## Rh2Sb on GaN(0001)
r2SCAN results
interface energy: 1.75 J/m²